Task: estimate the r2SCAN meta-GGA result for CeHo2TmN4 (P2/m, monoclinic).
Answer: conventional cell volume 116.8 Å³ and number of formula units Z 1

Q: What does r2SCAN meta-GGA give for orthorhombic MgGeN2?
A: The conventional cell volume (Z = 4) is 187.8 Å³ and the volume per atom is 11.74 Å³.

Q: What does SevenNet-l3i5 (machine-learned potential) give for Cd2HgZnSe3S (Pmm2, orthorhombic)?
A: The conventional cell volume is 219.7 Å³ and the number of atoms in the cell is 8.

Q: What does HSEsol give for Nb2C (P-3m1)?
A: The conventional cell volume (3 atoms) is 41.06 Å³.

Q: What does r2SCAN meta-GGA give for La2Bi4O9 (C2, monoclinic)?
A: The conventional cell volume (Z = 2) is 506.1 Å³.

Task: estimate the GGA-PBEsol result for ZrNbTi2Si4 (Cmmm, orthorhombic).
Answer: conventional cell volume (Z = 2) 246.3 Å³

Q: What does r2SCAN+rVV10 give for AgGa4P3Se2 (C2/c)?
A: The conventional cell volume (Z = 4) is 856.8 Å³.

Task: estimate the r2SCAN+rVV10 result for KYGeCl6 (P-31c).
Answer: conventional cell volume (Z = 2) 535.5 Å³

Q: What does r2SCAN+rVV10 give for Fe3At8 (C2/m, monoclinic)?
A: The conventional cell volume is 864.6 Å³ and the number of atoms in the cell is 22.

Task: estimate the r2SCAN+rVV10 result for LiBeN (Pnma, orthorhombic).
Answer: conventional cell volume 78.84 Å³ and number of formula units Z 4

Q: What does HSE06 hybrid DFT give for HfVO3 (R3c, rhombohedral)?
A: The conventional cell volume (hexagonal axes, 30 atoms) is 350.4 Å³.

Q: What does LAK give for CaRuSn (P4/nmm, tetragonal)?
A: The conventional cell volume is 148.5 Å³ and the number of atoms in the cell is 6.

Q: What does r2SCAN meta-GGA give for skutterudite NiP3?
A: The conventional cell volume (Z = 8) is 474.2 Å³.

Task: estimate the WC result for ScIrRhGa (F-43m, cubic).
Answer: conventional cell volume (16 atoms) 237.2 Å³

Q: What does r2SCANh give for K2CuGa3Se6 (C2/c, monoclinic)?
A: The conventional cell volume (Z = 8) is 2521 Å³.

Task: estimate the r2SCAN-L result for Y2SH4 (R-3m).
Answer: conventional cell volume (hexagonal axes) 247.3 Å³ and number of formula units Z 3